DFT results

With TPSS, we obtain for IrInP in F-43m a unit cell volume of 226.1 Å³ and a number of formula units Z of 4. Calculations on NaReSiO$_{6}$ in P2/c with r2SCAN+rVV10 yield a unit cell volume of 938.9 Å³ and a number of formula units Z of 8. Calculations on cubic GaV$_{4}$S$_{8}$ with PBE+U yield a unit cell volume (52 atoms) of 987.5 Å³ and a volume per atom of 18.99 Å³. Calculations on the scandium indium aluminum nitride Sc$_{2}$InAlN$_{4}$ in P4mm with MACE-MPA-0 (machine-learned potential) yield a unit cell volume of 90.29 Å³ and a number of formula units Z of 1. Calculations on PtAu in P4/mmm with EAM (force field) yield a unit cell volume of 34.10 Å³ and a number of atoms in the cell of 2. Calculations on C$_{2}$H$_{6}$Cl$_{5}$SeTa in Cmc2$_{1}$ with rVV10 yield a unit cell volume (Z = 4) of 1019 Å³. Calculations on the neodymium aluminum germanide NdAlGe in I4$_{1}$md with r2SCAN yield a unit cell volume of 267.1 Å³ and a number of formula units Z of 4. With HSE06, we obtain for the cadmium zinc selenide Cd$_{3}$ZnSe$_{4}$ in R3m a unit cell volume (hexagonal axes) of 660.0 Å³ and a number of formula units Z of 3. With BLYP, we obtain for the osmium phosphide OsP$_{4}$ in C222$_{1}$ a unit cell volume (Z = 4) of 339.6 Å³ and a volume per atom of 16.98 Å³. Calculations on TiSiO$_{4}$ in P321 with MACE-MPA-0 (machine-learned potential) yield a unit cell volume of 228.4 Å³, a number of atoms in the cell of 12 and a volume per atom of 19.03 Å³. Calculations on TaOBr3 in C2/m with r2SCAN+D3(BJ) yield a unit cell volume of 494.8 Å³ and a number of atoms in the cell of 20. With MACE-MPA-0 (machine-learned potential), we obtain for TiTa$_{3}$Co$_{8}$ intermetallic in P$\bar{4}$m2 a unit cell volume (Z = 1) of 152.0 Å³ and a volume per atom of 12.67 Å³. Calculations on Mn$_{2}$RhCo intermetallic in Fm$\bar{3}$m with PET-OMat-S (machine-learned potential) yield a unit cell volume (16 atoms) of 205.7 Å³. With r2SCAN, we obtain for NiRh$_{4}$CuAl$_{2}$ intermetallic in P4/mmm a unit cell volume (Z = 1) of 103.4 Å³. With PBEsol, we obtain for Sr2BiI in R-3m a unit cell volume (hexagonal axes, Z = 3) of 472.5 Å³. Calculations on rock-salt UO with RPBE yield a unit cell volume of 117.8 Å³ and a number of atoms in the cell of 8. Calculations on the lithium arsenide LiAs in P4/mmm with PBEsol yield a unit cell volume (2 atoms) of 31.48 Å³. With PBE+D3, we obtain for the mercury zinc sulfide HgZn$_{5}$S$_{6}$ in P3m1 a unit cell volume (Z = 1) of 246.6 Å³ and a volume per atom of 20.55 Å³. With MS2, we obtain for Ba$_{3}$Sr intermetallic in Fm$\bar{3}$m a unit cell volume of 983.6 Å³ and a number of formula units Z of 4. Calculations on TiNi4Al5 in P4/mmm with PET-OMat-S (machine-learned potential) yield a unit cell volume of 128.3 Å³, a number of atoms in the cell of 10 and a volume per atom of 12.83 Å³. Calculations on Na$_{6}$ZnSn$_{2}$ intermetallic in C2/m with PBE yield a unit cell volume of 515.5 Å³ and a number of atoms in the cell of 18. Calculations on GdNiSi2 in Cmcm with r2SCAN yield a unit cell volume of 262.1 Å³ and a number of atoms in the cell of 16. With PET-OMat-S (machine-learned potential), we obtain for WAs in I41md a unit cell volume (Z = 4) of 132.1 Å³ and a volume per atom of 16.52 Å³. With r2SCAN, we obtain for the scandium titanium nitride Sc$_{3}$Ti$_{4}$N$_{8}$ in C2/m a unit cell volume (30 atoms) of 321.9 Å³.